compound, symmetry, functional, result
Tl4MgI6 (thallium magnesium iodide), "Im-3m, cubic", r2SCAN+rVV10, unit cell volume (Z = 2) 946.0 Å³
In2NP, "P3m1, trigonal", PET-MAD-S 1.6 (machine-learned potential), unit cell volume 81.10 Å³; number of atoms in the cell 4
Na3CrO4 (sodium chromium oxide), "I-42m, tetragonal", r2SCAN+rVV10, unit cell volume (Z = 2) 229.4 Å³
intermetallic Ta4MoMn, "P4/mmm, tetragonal", r2SCAN, unit cell volume 97.80 Å³; number of formula units Z 1
intermetallic Ca2NiCuSn4, "Amm2, orthorhombic", r2SCAN, unit cell volume (Z = 2) 374.3 Å³
K3Sc2MoO6 (potassium scandium molybdenum oxide), "C2/m, monoclinic", r2SCAN+U, unit cell volume 327.8 Å³; number of formula units Z 2
SnTe2, P-6m2, r2SCAN+rVV10, unit cell volume 372.2 Å³; number of formula units Z 4
Na2NiSnTe4 (sodium nickel tin telluride), "I-4, tetragonal", MACE-MPA-0 (machine-learned potential), unit cell volume (16 atoms) 501.0 Å³
intermetallic SrZnSn, "P6_3/mmc, hexagonal", r2SCAN, unit cell volume 169.3 Å³; number of atoms in the cell 6; volume per atom 28.22 Å³
Li2LaInO4 (lithium lanthanum indium oxide), "I-42m, tetragonal", PBEsol, unit cell volume 197.3 Å³; number of formula units Z 2
intermetallic PtCu2, "C2/m, monoclinic", vdW-DF3-opt2, unit cell volume (12 atoms) 154.6 Å³
CaHgC4, P6/mmm, r2SCAN, unit cell volume 172.3 Å³; number of formula units Z 2
Mg2Pt6B (magnesium platinum boride), "Fm-3m, cubic", r2SCAN, unit cell volume 528.0 Å³; number of formula units Z 4; volume per atom 14.67 Å³
Ga4P2AsSb, "R3m, rhombohedral", GFN1-xTB (tight binding), unit cell volume (hexagonal axes) 584.6 Å³; number of formula units Z 3
Ti4TaN4 (titanium tantalum nitride), "I4/m, tetragonal", r2SCAN, unit cell volume (18 atoms) 191.2 Å³; volume per atom 10.62 Å³
Rb2PbBrI3, "Immm, orthorhombic", PET-MAD-S 1.6 (machine-learned potential), unit cell volume 689.0 Å³; number of atoms in the cell 14; volume per atom 49.21 Å³